Compound, Symmetry, System, Method, Remark, Formation energy with Fermi level at valence band top (charge +1) [eV], Formation energy with Fermi level at valence band top (charge 0) [eV], Formation energy with Fermi level at valence band top (charge -1) [eV]
calcium bismuth oxide (CaBi2O4), C2/m, "Cl substituting for O (Cl(O)), site 4i at 0.37 0 0.04, in the growth that favours it most", r2SCAN with HSE06 band edges, further charges may be stable, -0.77, 1.85, 4.86